Calculated properties

Task: estimate the DFT-PBEsol result for calcium silver sulfide (CaAg2S2) in P-3m1, no. 164.
Answer: extinction coefficient at 193 nm 1.730